First-principles data

C24H30Ho2O18P6 (P-1); r2SCAN+rVV10 shifted to the HSE06 gap; refractive index at 589 nm (at 28° from c) 1.62; refractive index at 589 nm (at 54° from b) 1.72; refractive index at 589 nm (another way at 54° from b) 1.83
Ta4CoNi (Cmme), 1 + 1 superlattice; GGA-PBEsol (remark: doubtful: two programs disagree under PBEsol); refractive index at 589 nm 3.546; extinction coefficient at 589 nm 3.926; extinction coefficient at 193 nm 2.631